Calculated properties

[GGA-PBEsol] monoclinic Bi1 O5 P1 [C2/c]: unit cell volume (28 atoms) = 387.9 Å³, volume per atom = 13.85 Å³
[r²SCAN+D4] vacancy-ordered double perovskite cesium tin(IV) bromide: unit cell volume (36 atoms) = 1290 Å³
[MACE-MPA-0 (machine-learned potential)] hexagonal yttrium trifluoride (YF3) [P63/mmc]: unit cell volume (8 atoms) = 96.42 Å³
[PET-OMat-S (machine-learned potential)] monoclinic Au1 Ni1 Zn3 [P21/m]: unit cell volume = 143.0 Å³, number of atoms in the cell = 10, volume per atom = 14.30 Å³
[r²SCAN+rVV10] trigonal As1 In2 P1 [P3m1]: unit cell volume = 321.2 Å³, number of formula units Z = 3
[r²SCAN] monoclinic C2 Pt1 S2 Sr5 [Cm]: unit cell volume (20 atoms) = 566.8 Å³
[SevenNet-0 (machine-learned potential)] monoclinic C1 Li1 Se2 [P21/c] (remark: doubtful: it relaxed to a cell whose proportions differ from the given one's by over 8%): unit cell volume (16 atoms) = 316.3 Å³
[r²SCAN] trigonal Au3 In1 Pd1 [P3m1]: unit cell volume (5 atoms) = 98.86 Å³
[MACE-MPA-0 (machine-learned potential)] orthorhombic Nb1 Se4 V1 [Cmmm]: unit cell volume (Z = 2) = 271.4 Å³
[LAK] tetragonal Ag1 Hf1 [P4/nmm]: unit cell volume (4 atoms) = 81.88 Å³
[r²SCAN] hexagonal Ac3 Cu1 O7 Sn1 [P63]: unit cell volume = 391.2 Å³, number of formula units Z = 2
[r²SCAN+SOC] orthorhombic ordered In0.75Al0.25As [Pmm2]: unit cell volume (8 atoms) = 215.3 Å³